{"formula": "cubic Ca6ZrO8", "sg": "Fm-3m, No. 225", "xc": "r²SCAN, quasi-harmonic to first order, at constant pressure, with the electrons' part, if any", "heat capacity at constant pressure at 300 K (r2SCAN) [J/(mol K)]": 314}
{"formula": "tetragonal TaNbSe", "sg": "P4/nmm, No. 129", "xc": "r²SCAN+rVV10, harmonic, at constant volume", "r2SCAN harmonic phonon heat capacity at 298 K [J/(mol K)]": 70.8}
{"formula": "In5AsSb4", "sg": "I-4m2", "xc": "PET-OMAD-S (machine-learned potential)", "lowest Γ-point phonon frequency excluding acoustic modes (imaginary reported as negative) [1/cm]": 34.59, "mean coefficient of linear thermal expansion at T = 300 K [ppm/°C]": 1.974, "thermodynamic Grüneisen parameter γth at 300 K": 0.215, "constant-pressure heat capacity at 300 K [J/(mol K)]": 241.3, "S at 298.15 K [J/(mol K)]": 441.6}
{"formula": "orthorhombic Ba2CdS3", "sg": "Pnma, No. 62", "xc": "r²SCAN+rVV10", "constant-volume heat capacity (Cv, 50 K) [J/(mol K)]": 56.4, "constant-volume heat capacity (Cv, 100 K) [J/(mol K)]": 102.6, "constant-volume heat capacity (Cv, 200 K) [J/(mol K)]": 133.8, "constant-volume heat capacity (Cv, 298 K) [J/(mol K)]": 142.2, "constant-volume heat capacity (Cv, 600 K) [J/(mol K)]": 147.6, "constant-volume heat capacity (Cv, 1000 K) [J/(mol K)]": 148.8}
{"formula": "Pd3Cu2Si", "sg": "Cmmm", "xc": "DFT-r2SCAN", "energy above the hull (EAH) [meV/atom]": 58, "E_coh per atom [eV/atom]": 4.48, "total DOS at the Fermi energy [per eV per atom]": 0.31, "γ_band [mJ/(mol K²)]": 4.38, "crystallographic density Dx [g cm⁻³]": 9.90}
{"formula": "hexagonal Ni3AuAl2", "sg": "P6/mmm, No. 191", "case": "at the lattice parameters of Ni3AuIn2", "xc": "PBEsol+DMFT", "γel [mJ/(mol K²)]": 16.920}
{"formula": "orthorhombic Ti5Ir6Ga", "sg": "Immm, No. 71", "xc": "DFT-r2SCAN", "energy above the hull (EAH) [meV/atom]": 4, "E_coh per atom [eV/atom]": 6.68, "total DOS at the Fermi energy [per eV per atom]": 0.50, "γ_band [mJ/(mol K²)]": 14.3, "crystallographic density Dx [g cm⁻³]": 13.79, "energy of formation including the spin-orbit interaction [eV/atom]": -0.912}
{"formula": "monoclinic CsCuSbSe3", "sg": "P2_1/m, No. 11", "xc": "r²SCAN+rVV10", "energy above the hull (EAH) [meV/atom]": 47, "E_coh per atom [eV/atom]": 3.23, "total DOS at the Fermi energy [per eV per atom]": 0.57, "γ_band [mJ/(mol K²)]": 8.04, "crystallographic density Dx [g cm⁻³]": 5.23, "energy of formation including the spin-orbit interaction [eV/atom]": -0.591}